Computed values

Task: estimate the DFT-HSE06 result for YCo3 in R-3m.
Answer: calculated band gap E$_{g}$ 0.00 eV

Q: What does HSE06+D3(BJ) give for orthorhombic Se in C222$_{1}$ (+1% uniaxial strain along [100], other dimensions held)?
A: The calculated band gap E$_{g}$ is 1.64 eV.
In the lab, unstrained Se (grey selenium) shows a band gap of 1.8 eV (300 K).

Q: What does r2SCAN+U give for C-type FeP$_{3}$O$_{9}$?
A: The calculated band gap E$_{g}$ is 3.10 eV.

Task: estimate the HSE12s result for tetragonal NbYSe$_{4}$ in I4$_{1}$/a.
Answer: calculated band gap E$_{g}$ 1.10 eV

Q: What does DFT-HSE06 give for monoclinic ZnAgLaAs$_{2}$ in P2/m?
A: The calculated band gap E$_{g}$ is 0.62 eV.

Q: What does r2SCAN+rVV10 give for stannite SnCdCu$_{2}$Te$_{4}$?
A: The calculated band gap E$_{g}$ is 0.19 eV.

Q: What does DFT-HSE06 give for triclinic RbZn$_{2}$Se$_{2}$O$_{7}$H in P-1?
A: The calculated band gap E$_{g}$ is 5.82 eV.

Q: What does r2SCAN+rVV10 give for Cs2KAcBr6 in P21/c?
A: The calculated band gap E$_{g}$ is 5.26 eV.